| crystal | symmetry | functional | result |
|---|---|---|---|
| PdAlPb | F-43m | EAM (force field) | cell volume V 281.7 Å³; number of atoms in the cell 12; volume per atom 23.47 Å³ |
| Pd₂CuAl | Fmmm | PBEsol | unit-cell volume 214.4 Å³; number of atoms in the cell 16 |